lanthanum(III) selenide (La2Se3) (space group R-3m, #166); PBE+D3(BJ); cell volume (hexagonal axes, 15 atoms): 478.5 Å³; volume per atom: 31.90 Å³
Ba7CuAl17Se32 (space group P1, #1); DFT-r2SCAN; cell volume (57 atoms): 1626 Å³
BeAg2SnS4 (space group I-4, #82); DFT-PBEsol; cell volume (16 atoms): 328.9 Å³
SrCa2O3 (space group P-3m1, #164); MACE-MPA-0+D3(BJ) (machine-learned potential); cell volume: 88.92 Å³; number of formula units Z: 1
Ti2PbN (space group R-3m, #166); r2SCAN+rVV10; cell volume (hexagonal axes, Z = 3): 181.7 Å³
Ac2CuO4 (space group I4/mmm, #139); DFT-r2SCAN; cell volume (Z = 2): 204.1 Å³
MoNb6Pd (space group I4/mmm, #139); PET-MAD-S 1.6 (machine-learned potential); cell volume (Z = 2): 278.1 Å³
beta-MgPd3; DFT-r2SCAN; cell volume (Z = 1): 60.76 Å³
Cd3AsI3 (space group Pm, #6); r2SCAN+rVV10; cell volume: 256.4 Å³; number of formula units Z: 1
polonium tetraiodide (PoI4) (space group C2/c, #15); r2SCAN+rVV10; cell volume: 858.0 Å³; number of atoms in the cell: 20; volume per atom: 42.90 Å³
paramelaconite (Cu4O3); rVV10; cell volume: 350.0 Å³; number of formula units Z: 4
Hf3InP (space group Cmcm, #63); DFT-r2SCAN; cell volume: 414.4 Å³; number of formula units Z: 4